Within DFT (r2SCAN), Sr2Zn5Al3 in P-4m2 is found to have a reflection dip wavelength λ_dip of 520 nm and a reflectance at the dip of 57 %.
GaAl₃Mg₄As₄O₄ in P1, no. 1 was studied in DFT (LDA), where its calculated E_gap equals 1.04 eV.
Within r2SCAN with spin–orbit coupling, ZnNiCoTa in F-43m, no. 216 is found to have a Ta orbital moment for magnetization along the a axis of -0.010 Bohr magnetons, a Co orbital moment for magnetization along the a axis of 0.062 Bohr magnetons and a Ni orbital moment for magnetization along the a axis of 0.043 Bohr magnetons.
ZnMg₂Ca₃ in P4/mmm, no. 123 was studied in DFT (r2SCAN), where its volume-normalized absorption cross section of a small nanosphere in water (400–700 nm) equals 34 μm²/μm³ and its volume-normalized absorption cross section of a small nanosphere in water (700–1350 nm) equals 7.3 μm²/μm³.
Within rVV10, Ga₃TeSe₂ in Cm, no. 8 ((001) biaxial strain, ε = -1%) is found to have an E(ε) − E(0) of 1.134 meV atom⁻¹ and a ⟨σ∥⟩ (tension positive) of -0.674 GPa.
Sn₂TiCd₉Na₆O₁₈ in C2, no. 5 was studied in hybrid DFT (HSE06), where its enthalpy of formation equals -1.50 eV/atom.
Within DFT (r2SCAN), La4Ag3Ga in Pmm2 is found to have a B0 of 50 GPa.
Ba8Cr3N8 in C2/m was studied in DFT (r2SCAN), where its second-order elastic constant C46 equals 0.1 GPa.